First-principles data

[r2SCAN+U+rVV10] KPbCoCl5 [C2/c]: barycentre of the filled part of the Co 3d band referenced to the valence band edge Ev = -3.25 eV, Cl 3p orbital occupancy per atom = 5.6, barycentre of the filled part of the Cl 3p band referenced to the valence band edge Ev = -2.05 eV
[r2SCAN+rVV10] K2Ga2Se3 [C2/m]: barycentre of the filled part of the Se 4p band referenced to the valence band edge Ev = -2.25 eV
[r2SCAN+rVV10] CsSnSe3 [P-1]: barycentre of the filled part of the Se 4p band referenced to the valence band edge Ev = -1.86 eV